Simulation summary

crystal & symmetry & functional & result \\
\hline
CaPd4Bi & F-43m & r²SCAN & energy above hull 73 meV/atom; cohesive energy 3.89 eV/atom; states at Fermi level 0.82 per eV per atom; unenhanced Sommerfeld coefficient 11.52 mJ/(mol K²); density 10 g/cm³; formation energy with spin-orbit coupling -0.402 eV/atom \\
In$_{5}$Zn$_{2}$Ti$_{4}$ & P2/m & r²SCAN & energy above hull 44 meV/atom; cohesive energy 3.29 eV/atom; states at Fermi level 0.31 per eV per atom; unenhanced Sommerfeld coefficient 8.1 mJ/(mol K²); density 7.26 g/cm³ \\
RuMgGe$_{2}$ & Cmcm & r²SCAN & energy above hull 62 meV/atom; cohesive energy 4.21 eV/atom; states at Fermi level 0.24 per eV per atom; unenhanced Sommerfeld coefficient 2.24 mJ/(mol K²); density 7.07 g/cm³ \\
La3CBi & Cmmm & r2SCAN+rVV10 & energy above hull 17 meV/atom; cohesive energy 5.25 eV/atom; states at Fermi level 0.68 per eV per atom; unenhanced Sommerfeld coefficient 8.05 mJ/(mol K²); density 7.49 g/cm³; formation energy with spin-orbit coupling -0.645 eV/atom \\
Zr$_{4}$AsTe$_{5}$ & C2/m & r2SCAN+rVV10 & energy above hull 23 meV/atom; cohesive energy 5.06 eV/atom; states at Fermi level 0.37 per eV per atom; unenhanced Sommerfeld coefficient 8.6 mJ/(mol K²); density 6.57 g/cm³; formation energy with spin-orbit coupling -1.108 eV/atom \\
Cd$_{3}$NaK$_{4}$F$_{12}$ & Im-3m & r²SCAN & energy above hull 20 meV/atom; cohesive energy 3.52 eV/atom; states at Fermi level 0.30 per eV per atom; unenhanced Sommerfeld coefficient 14.2 mJ/(mol K²); density 3.77 g/cm³ \\
Zn$_{2}$Au$_{4}$MgSc & R-3m & r²SCAN & energy above hull 34 meV/atom; cohesive energy 3.32 eV/atom; states at Fermi level 0.34 per eV per atom; unenhanced Sommerfeld coefficient 6.32 mJ/(mol K²); density 12.1 g/cm³; formation energy with spin-orbit coupling -0.533 eV/atom \\
Pd$_{9}$Ti$_{2}$Mg & P4/mmm & r²SCAN & energy above hull 0.0 meV/atom; cohesive energy 4.62 eV/atom; states at Fermi level 0.57 per eV per atom; unenhanced Sommerfeld coefficient 16.2 mJ/(mol K²); density 10 g/cm³ \\
In$_{3}$Pt$_{2}$Ti$_{3}$ & P-62m & r²SCAN & energy above hull 0.0 meV/atom; cohesive energy 4.72 eV/atom; states at Fermi level 0.34 per eV per atom; unenhanced Sommerfeld coefficient 6.32 mJ/(mol K²); density 10.07 g/cm³; formation energy with spin-orbit coupling -0.637 eV/atom \\
GaCu$_{2}$TlS$_{4}$ & I-42m & r²SCAN & energy above hull 26 meV/atom; cohesive energy 3.57 eV/atom; states at Fermi level 0.011 per eV per atom; unenhanced Sommerfeld coefficient 0.24 mJ/(mol K²); density 5.40 g/cm³; formation energy with spin-orbit coupling -0.504 eV/atom \\
Y$_{8}$AsTe$_{4}$Se$_{3}$ & R-3m & r2SCAN+rVV10 & energy above hull 27 meV/atom; cohesive energy 5.30 eV/atom; states at Fermi level 0.36 per eV per atom; unenhanced Sommerfeld coefficient 13.4 mJ/(mol K²); density 6.03 g/cm³; formation energy with spin-orbit coupling -1.802 eV/atom \\
Pd$_{6}$Ni$_{2}$Fe & P-3 & r²SCAN & energy above hull 69 meV/atom; cohesive energy 4.32 eV/atom; states at Fermi level 0.67 per eV per atom; unenhanced Sommerfeld coefficient 14.22 mJ/(mol K²); density 10.74 g/cm³ \\
Ga$_{2}$Au$_{7}$Ba$_{2}$ & C2/m & r²SCAN & energy above hull 85 meV/atom; cohesive energy 3.57 eV/atom; states at Fermi level 0.31 per eV per atom; unenhanced Sommerfeld coefficient 7.9 mJ/(mol K²); density 10.99 g/cm³; formation energy with spin-orbit coupling -0.501 eV/atom \\
SnPd$_{6}$Zr & P4/mmm & r²SCAN & energy above hull 0.0 meV/atom; cohesive energy 4.87 eV/atom; states at Fermi level 0.21 per eV per atom; unenhanced Sommerfeld coefficient 3.92 mJ/(mol K²); density 11 g/cm³; formation energy with spin-orbit coupling -0.674 eV/atom \\
Ta2W3Mo2 & R-3m & r²SCAN & energy above hull 12 meV/atom; cohesive energy 7.43 eV/atom; states at Fermi level 0.39 per eV per atom; unenhanced Sommerfeld coefficient 6.44 mJ/(mol K²); density 16.08 g/cm³; formation energy with spin-orbit coupling -0.128 eV/atom \\
SrCr$_{3}$B$_{4}$O$_{12}$ & R32 & r2SCAN+U & energy above hull 56 meV/atom; states at Fermi level 0.29 per eV per atom; unenhanced Sommerfeld coefficient 13.8 mJ/(mol K²); density 4.03 g/cm³ \\
AlIn$_{2}$Ba$_{8}$ & Immm & r²SCAN & energy above hull 65 meV/atom; cohesive energy 2.48 eV/atom; states at Fermi level 0.46 per eV per atom; unenhanced Sommerfeld coefficient 12.1 mJ/(mol K²); density 4.64 g/cm³ \\
PdZrHf & P4/nmm & r²SCAN & energy above hull 1 meV/atom; cohesive energy 5.89 eV/atom; states at Fermi level 0.60 per eV per atom; unenhanced Sommerfeld coefficient 4.26 mJ/(mol K²); density 10.61 g/cm³; formation energy with spin-orbit coupling -0.502 eV/atom \\
NbPd5 & R32 & r²SCAN & energy above hull 59 meV/atom; cohesive energy 4.79 eV/atom; states at Fermi level 0.91 per eV per atom; unenhanced Sommerfeld coefficient 12.84 mJ/(mol K²); density 11.41 g/cm³ \\
BiCo$_{3}$La$_{3}$ & P2$_{1}$/m & r²SCAN & energy above hull 116 meV/atom; cohesive energy 4.34 eV/atom; states at Fermi level 0.64 per eV per atom; unenhanced Sommerfeld coefficient 10.57 mJ/(mol K²); density 7.45 g/cm³; formation energy with spin-orbit coupling -0.303 eV/atom \\
Au$_{2}$ZnGeTe$_{4}$ & I-42m & r2SCAN+rVV10 & energy above hull 99 meV/atom; cohesive energy 3.02 eV/atom; states at Fermi level 0.11 per eV per atom; unenhanced Sommerfeld coefficient 2.16 mJ/(mol K²); density 7.32 g/cm³; formation energy with spin-orbit coupling -0.086 eV/atom \\
ZnPd$_{4}$CaSb$_{2}$ & R-3m & r²SCAN & energy above hull 106 meV/atom; cohesive energy 3.73 eV/atom; states at Fermi level 0.43 per eV per atom; unenhanced Sommerfeld coefficient 8.08 mJ/(mol K²); density 8.39 g/cm³; formation energy with spin-orbit coupling -0.594 eV/atom \\
K5V3Cl12 & P-62m & r2SCAN+U+rVV10 & energy above hull 15 meV/atom; states at Fermi level 0.36 per eV per atom; unenhanced Sommerfeld coefficient 17.2 mJ/(mol K²); density 2.53 g/cm³ \\
ZnNi$_{6}$Ti & P4/mmm & r²SCAN & energy above hull 5 meV/atom; cohesive energy 4.55 eV/atom; states at Fermi level 0.69 per eV per atom; unenhanced Sommerfeld coefficient 13.04 mJ/(mol K²); density 8.63 g/cm³ \\